r2SCAN+rVV10 predicts that the rhombohedral Pt₃Te₄ (0001)/trigonal MgO₂H₂ (0001) interface (remark: this method failed a lab check: work of separation) has an ideal work of separation of 0.257 J/m2.
r2SCAN+rVV10 predicts that P63/mmc MoS2(0001) on R-3m AgInO2(11-20) has an ideal work of separation of 0.49 J/m2, a shortest nearest-neighbor distance across the interface of 2.80 angstrom and a dipole-induced potential shift at the interface of -0.12 eV.